r2SCAN meta-GGA gives tetragonal ordered Mg0.75Zn0.25O in P4/mmm, No. 123 (-2.4% biaxial strain parallel to (001)) a strain energy of 12.56 meV atom⁻¹ and a mean in-plane normal stress in the tension-positive convention of -9.242 GPa.
PET-MAD-S 1.6 (machine-learned potential) predicts that rhombohedral BeZnS2 in R3m, No. 160 (+1% uniaxial strain parallel to [0001]) has a strain energy of 0.841 meV atom⁻¹ and a longitudinal stress in uniaxial tension (+) or compression (−) of 1.597 GPa.
PET-OMat-S (machine-learned potential) predicts that tetragonal LaAlSi in I41md, No. 109 (-1% biaxial strain parallel to (001)) has a strain energy of 1.993 meV atom⁻¹ and a mean in-plane normal stress in the tension-positive convention of -1.409 GPa.
DFT (PBEsol) gives monoclinic TaNbO5 in P2/m, No. 10 (-0.75% biaxial strain parallel to (001)) a strain energy of 1.433 meV atom⁻¹ and a mean in-plane normal stress in the tension-positive convention of -1.854 GPa.
revTPSS gives trigonal ordered Ga0.5Al0.5As in P3m1, No. 156 (+2.4% uniaxial strain parallel to [0001]) a strain energy of 5.455 meV atom⁻¹ and a longitudinal stress in uniaxial tension (+) or compression (−) of 3.105 GPa.
MACE-MPA-0 (machine-learned potential) predicts that orthorhombic Co2NiCu in Pmm2, No. 25 (-3.6% equibiaxial strain in (001), other strain components zero) has a strain energy of 43.22 meV atom⁻¹ and a mean in-plane normal stress in the tension-positive convention of -19.40 GPa.
DFT-LDA predicts that MoSi2-type OsAl2 (+1% biaxial strain parallel to (110)) has a strain energy of 3.780 meV atom⁻¹ and a mean in-plane normal stress in the tension-positive convention of 4.410 GPa.
PET-OMat-S (machine-learned potential) gives trigonal ZnSiN2 in P3m1, No. 156 (-1% biaxial strain parallel to (0001)) a strain energy of 2.506 meV atom⁻¹ and a mean in-plane normal stress in the tension-positive convention of -3.781 GPa.
GFN1-xTB (tight binding) gives bulk Janus 2H-MoSSe (+1% biaxial strain parallel to (0001)) (remark: doubtful: it relaxed to a cell whose proportions differ from the given one's by over 8%) a strain energy of 1.979 meV atom⁻¹ and a mean in-plane normal stress in the tension-positive convention of 1.643 GPa.
DFT (PBEsol) gives ZnO (-2.4% equibiaxial strain in (0001), other strain components zero) a strain energy of 16.89 meV atom⁻¹ and a mean in-plane normal stress in the tension-positive convention of -8.574 GPa.
PET-OMAD-S (machine-learned potential) gives trigonal Ge5Si in P3m1, No. 156 (+0.75% biaxial strain parallel to (11-20)) a strain energy of 1.185 meV atom⁻¹ and a mean in-plane normal stress in the tension-positive convention of 1.101 GPa.
DFT (PBEsol) predicts that WC-type NbN (-2.4% biaxial strain parallel to (10-10)) (remark: doubtful) has a strain energy of 30.34 meV atom⁻¹.